First-principles data

compound, symmetry, case, functional, HSE06 hole effective mass along the lightest direction [m₀], largest principal hole effective mass (HSE06) [m₀], assured hole DOS mass mdh calculated with the HSE06 hybrid functional [m₀], valence band complexity factor Nv*K* from HSE06, assured valence-band Fermi surface complexity factor Nv*K* from HSE06, HSE06 minimum direct VB1–VB2 splitting near the VBM [eV]
CuInSnS4, Imma, carriers: holes, DFT-HSE06, 0.76, 1.23, 1.97, 7.5, 2.8, 0.01